1. monoclinic Mn(SeO3)2 (manganese(IV) selenite) (space group P21/c), start: r²SCAN: spin-polarised G0W0 from r²SCAN margin from the conduction edge up to the lowest empty d level by G0W0 from r2SCAN 0.00 eV